B2PAs in P-4m2, at 4 GPa by r2SCAN → calculated minimum direct energy gap 1.484 eV
CdSc$_{2}$O$_{2}$ in I4/mmm, #139 by r2SCAN → λ × mean-squared phonon energy from r2SCAN (SOC correction included, if any) 242 meV², logarithmic average phonon frequency ω$_{log}$ in r2SCAN, including any spin-orbit correction 18.6 meV
CoMn$_{2}$(PO$_{4}$)$_{3}$ in P$\bar{1}$, #2 by r2SCAN+U → magnetization 0.17 T
LiCdInCl$_{6}$ in P$\bar{3}$1c, #163 by r2SCAN → main component V$_{zz}$ of the EFG tensor at Li -0.012 ×10²¹ V/m², asymmetry parameter η of the Li EFG tensor 0.00, magnitude of e²qQ/h at the Li site 0.011 MHz, highest pure quadrupole resonance frequency of lithium 0.006 MHz, main component V$_{zz}$ of the EFG tensor at Cd -0.24 ×10²¹ V/m², asymmetry parameter η of the Cd EFG tensor 0.00
Mo$_{3}$Co$_{3}$Al$_{2}$ in R32, #155 by HSE06 → calculated band gap E$_{g}$ 0.00 eV
P63/mmc V2AlC(0001) on R3c BiAlO3(11-20) by r2SCAN+rVV10 with HSE06 band edges (remark: this method failed a lab check: a barrier's change between two metals on one substrate) → hole injection barrier 2.69 eV
ZnHgTi$_{2}$O$_{6}$ in R3, #146, +2.4% uniaxial strain along [0001] by HSE06 → calculated band gap E$_{g}$ 3.86 eV
K$_{4}$Y$_{3}$ScS$_{8}$ in R$\bar{3}$m, #166 by r2SCAN+rVV10 → hull distance 9 meV per atom, cohesive energy 5.01 eV per atom, ρ$_{calc}$ 3.03 g/cc
BaNiAuSn$_{2}$ in P4/nmm, #129 by r2SCAN → C11 117 GPa, C12 34.4 GPa, C13 59.0 GPa, C33 108 GPa, C44 29.2 GPa, C66 24.9 GPa
Ba$_{4}$Zn in I4/mmm, #139 by r2SCAN → ρ$_{calc}$ 3.89 g/cc, cohesive energy 2.01 eV per atom, density of states at the Fermi level 0.97 per eV per atom
DyCrTeO$_{6}$ in P$\bar{3}$1c, #163, at 300 K by r2SCAN+U → κ$_{L}$ 12 W m-1 K-1, isotopically pure lattice thermal conductivity 12 W m-1 K-1, lattice thermal conductivity of a polycrystal with 100 nm grains 7.1 W m-1 K-1, lattice thermal diffusivity 4.7 mm²/s, C$_{V}$ per unit volume 2.47 MJ/(m³ K), heat-capacity-weighted anharmonic phonon linewidth as a percentage of frequency 0.77
C$_{13}$H$_{12}$O$_{2}$S$_{2}$ in P$\bar{1}$, #2 by r2SCAN+rVV10 → conduction-band effective mass 7.60 m₀